Calculations on Ca5As3F (I4/mcm, #140) with r2SCAN yield an electron DOS effective mass of 1.3 m0, a NC (300 K) of 3.7e+19 per cm³, an E_CB2 − E_CB1 of 0.16 eV, an effective hole mass of 0.50 m0, a valence band DOS mass of 0.95 m0 and a NV (300 K) of 2.3e+19 per cm³. Calculations on ordered Rb2Te0.5S0.5 (P4/mmm, #123) with r²SCAN+rVV10 yield an electron DOS effective mass of 0.34 m0, a NC (300 K) of 5.1e+18 per cm³, an E_CB2 − E_CB1 of 0.86 eV, an effective hole mass of 6.9 m0, a valence band DOS mass of 13 m0 and a NV (300 K) of 1.2e+21 per cm³. Calculations on BH3Se (Pmc2_1, #26) with r²SCAN+rVV10 yield an electron DOS effective mass of 1.2 m0, a NC (300 K) of 3.4e+19 per cm³, an E_CB2 − E_CB1 of 0.13 eV, an effective hole mass of 1.7 m0, a valence band DOS mass of 3.7 m0 and a NV (300 K) of 1.8e+20 per cm³. With r2SCAN, we obtain for ordered NbSI0.5Cl0.5 (Imm2, #44) an electron DOS effective mass of 2.5 m0, a NC (300 K) of 1e+20 per cm³, an E_CB2 − E_CB1 of 0.32 eV, an effective hole mass of 2.5 m0, a valence band DOS mass of 2.6 m0 and a NV (300 K) of 1.1e+20 per cm³.